trigonal BaSn(PO4)2 [P-3, trigonal], 119Sn Mössbauer spectrum by r2SCAN => tin isomer shift referenced to SnO2 or CaSnO3 -0.20 mm/s, Mössbauer quadrupole splitting of tin 0.28 mm/s, zz component of the Sn electric-field-gradient tensor in its principal axis system -3.32 ×10²¹ V/m², asymmetry parameter η of the Sn EFG tensor 0.00
triclinic La(H2PO2)3·H2O [P-1, triclinic] by r2SCAN+rVV10 => electron effective mass m* 5.80 m_0
interface between CuAu(101) and W-ended tungsten carbide (0001) by r2SCAN+rVV10 => interfacial work of separation 3.95 J/m², Wad (capped at 2γ_metal) 2.81 J/m², θc 0 deg, interfacial distance 2.23 angstrom
I-4 Ti3Ge(100) on Pca21 HfO2(100) by r2SCAN+rVV10 => shortest interfacial contact distance 2.01 angstrom, dipole-induced potential shift at the interface -0.72 eV
MgIr4Zn8 [I4/mmm] by r2SCAN => imaginary part of the interband dielectric function at 0.5 eV 18, imaginary part of the interband dielectric function at 0.75 eV 12, imaginary part of the interband dielectric function at 1 eV 9.6, imaginary part of the interband dielectric function at 1.25 eV 8.5, imaginary part of the interband dielectric function at 1.5 eV 7.5, imaginary part of the interband dielectric function at 2 eV 6.2
monoclinic TeBr [C2/m, monoclinic], scheme: MBD, parts: chains by HSE06+TS => interchain binding energy (HSE06+TS) 137 meV/Å
tetragonal calcium copper tetrasilicate [P4/ncc, tetragonal] by HSE06 => calculated band gap 4.69 eV
orthorhombic BaAl2Se4 [Cccm, orthorhombic], (0 0 1) slab, terminated by a half layer of Ba, with Se beneath, from the bulk band edges by r2SCAN+rVV10 => valence band maximum below the vacuum level 4.45 eV
cubic yttrium sesquioxide, pair made of Si replacing Y and an O monovacancy (Si_Y–V_O) by PBE0 => pairing energy (Si_Y[1+] + V_O[2+] ⇌ (Si_Y-V_O)[3+], energy cost of separating the pair) 0.83 eV, pairing energy (Si_Y[1+] + V_O[1+] ⇌ (Si_Y-V_O)[2+], energy cost of separating the pair) 0.51 eV, pairing energy (Si_Y[1+] + V_O[0] ⇌ (Si_Y-V_O)[1+], energy cost of separating the pair) 0.70 eV, pairing energy (Si_Y[1-] + V_O[0] ⇌ (Si_Y-V_O)[1-], energy cost of separating the pair) 0.93 eV
CuTa2O6 [C2/m] by r2SCAN+U => absolute value of the nuclear quadrupole coupling constant of tantalum 1389 MHz, Ta NQR frequency ν_NQR (highest line) 273 MHz
rhombohedral ThUC2 [R-3m, rhombohedral] by r2SCAN (remark: the magnetic order is undecided) => highest magnetic moment on any atom 0.33 μ_B, saturation magnetization 0.00 T, absolute value of the spin polarization at EF 0.00 %, E(lowest non-FM order) − E(FM) -3 meV per magnetic atom
Hg(IO3)2 [P21] by r2SCAN+rVV10 => Hg 5d PDOS per atom integrated over occupied states 9.9, DOS-weighted average of E − E_VBM over occupied Hg 5d states -4.53 eV, I 5p PDOS per atom integrated over occupied states 2.2, DOS-weighted average of E − E_VBM over occupied I 5p states -5.14 eV, O 2p PDOS per atom integrated over occupied states 5.0, DOS-weighted average of E − E_VBM over occupied O 2p states -2.52 eV
Cs2NiMnS4 [Fddd] by r2SCAN+rVV10 => Ni 3d projected DOS at the Fermi level (states/eV per Ni atom) 0.53, Mn 3d projected DOS at the Fermi level (states/eV per Mn atom) 0.58, S 3p projected DOS at the Fermi level (states/eV per S atom) 0.37
CeP5 [P21/m] by r2SCAN shifted to the HSE06 gap => static refractive index n(0) 3.56, clamped-ion dielectric permittivity ε(∞) 12.7, refractive index at 589 nm 3.91, zero-frequency electronic birefringence Δn(0) 0.070, Δn at 589 nm 0.112, lowest photon energy with direct absorption coefficient α_dir ≥ 1 μm⁻¹ 0.71 eV
amorphous GaSnOx (Ga:Sn = 74:26) by r2SCAN+rVV10 (remark: a learned potential made the glass; this method failed its lab check; its conductivities tend to be low) => Allen–Feldman (AF) thermal conductivity at T = 300 K 0.889 W/(m·K), thermal diffusivity (300 K) 0.345 mm²/s
orthorhombic NaLaV2O5F [Pmma, orthorhombic], double counting: following, bands: r2scan, kelvin: 600 by r2SCAN+DMFT at 600 K, paramagnetic => DMFT gap in the paramagnetic phase 0.0 eV, largest long-lived local moment along one axis in paramagnetic DMFT 1.11 μ_B, max. local √⟨m_z²⟩ (DMFT) 1.77 μ_B
monoclinic Sr2CmNbO6 [P21/c, monoclinic] by r2SCAN => formation energy -3.27 eV atom⁻¹
tetragonal YMnCoB2 [I-4m2, tetragonal] by r2SCAN => absolute value of the nuclear quadrupole coupling constant of boron 1.06 MHz, B NQR frequency ν_NQR (highest line) 0.545 MHz
TiMoAl2 [Imm2] by HSE03 => calculated band gap 0.00 eV
Nb21S8 [I4/m], (100) surface, ending in Nb over S by r2SCAN => work function φ 3.80 eV
orthorhombic Ba2NbMoN5 [Cmc21, orthorhombic] by r2SCAN => bulk modulus B0 90 GPa
trigonal ordered Zr0.2Ti0.8Se2 [P-3m1, trigonal] by optB86b-vdW => D(E) averaged from about 0.4 eV below to about 0.4 eV above EF 0.380 states/eV per atom
orthorhombic caesium tetrachloroaluminate [Pnma, orthorhombic] by r2SCAN+rVV10 => energy above the convex hull 0.0 meV per atom, atomization energy per atom 3.77 eV atom⁻¹, calculated density 2.69 g/cm^3
AuAg2Sn [P4/mmm], In substituting for Ag, 1 in 16 by PBEsol => D(E) averaged from about 0.4 eV below to about 0.4 eV above EF 0.315 states/eV per atom